We ran PET-OMat-S (machine-learned potential) on Al3As2Sb in P3m1 and found that its unit cell volume (12 atoms) is 308.2 Å³.
We ran PET-OMAD-S (machine-learned potential) on rock-salt CaS in Fm-3m and found that its unit cell volume (8 atoms) is 178.7 Å³ and its volume per atom is 22.34 Å³.